Computed values

In3PTe3 [Pmn21] / r2SCAN+rVV10 / energy of formation: -0.38 eV/atom
LuNiC2 [Amm2] / vdW-DF3-opt2 / energy of formation: -0.38 eV/atom
Li18Ta17ReO36 [Cm] / r2SCAN meta-GGA / energy of formation: -2.51 eV/atom
SrAg3Ni4O12 [Im-3] / r2SCAN+U / energy of formation: -0.89 eV/atom
TaCs2SBr5 [I4mm] / DFT (PBEsol) / energy of formation: -1.49 eV/atom
HgRb2Cs2Sb2 [R-3m] / HSE06 hybrid DFT / energy of formation: -0.52 eV/atom
Pt4Au5 [I4/mmm] / HSE06 hybrid DFT (remark: doubtful: it includes the strain energy of another functional's geometry) / energy of formation: 0.04 eV/atom
CuNa2LiO2 [I4/mmm] / r2SCAN meta-GGA / energy of formation: -1.31 eV/atom
W3Ba2O10 [C2/m] / r2SCANh / energy of formation: -2.64 eV/atom
HfVTi2N4 [Pmmm] / r2SCAN meta-GGA / energy of formation: -1.72 eV/atom
ZnHf4C2P [P-6m2] / r2SCAN meta-GGA / energy of formation: -0.91 eV/atom
Ni6Eu3Si2 [Im-3m] / r2SCAN meta-GGA / energy of formation: -0.39 eV/atom